DFT results

Calculations on K2NaGaP2 [Ibam] with r2SCAN+rVV10 and r2SCAN yield an α_e of 1.44, a polaron binding energy E_pol (electron) of 45 meV, a polaron mass for electrons of 0.88 m_e and a mean energy of the longitudinal polar phonons of 31 meV.

With r2SCAN meta-GGA, we obtain for BaCO3 [R3m] an α_e of 4.41, a polaron binding energy E_pol (electron) of 204 meV, a polaron mass for electrons of 3.0 m_e, a hole–LO-phonon Fröhlich coupling α_h of 7.64 and a mean energy of the longitudinal polar phonons of 44 meV.

With r2SCAN meta-GGA, we obtain for TaSbO5 [C2/c] an α_e of 2.07, a polaron binding energy E_pol (electron) of 152 meV, a polaron mass for electrons of 1.0 m_e, a hole–LO-phonon Fröhlich coupling α_h of 3.55, a hole polaron binding energy of 264 meV and a m* (hole polaron) of 4.2 m_e.

With r2SCAN+rVV10 and r2SCAN, we obtain for Ge4Se3S [P-1] an α_e of 0.433, a polaron binding energy E_pol (electron) of 12 meV, a polaron mass for electrons of 0.31 m_e, a hole–LO-phonon Fröhlich coupling α_h of 0.707, a hole polaron binding energy of 20 meV and a m* (hole polaron) of 1.2 m_e.